Simulation summary

compound, symmetry, theory, cell volume V (Z = 2) [Å³], volume per atom [Å³]
orthorhombic Lu7Bi8ScO32, "I222, No. 23", B3LYP, 1236, 12.87